BaSr(SO3)2 (C2/c); r²SCAN; Pugh ratio (K/G): 2.15; vl: 4.39 km s⁻¹; shear wave velocity: 2.35 km s⁻¹; Debye velocity: 2.63 km s⁻¹; T_Debye: 311 K; minimum lattice thermal conductivity κ_min: 0.80 W/m-K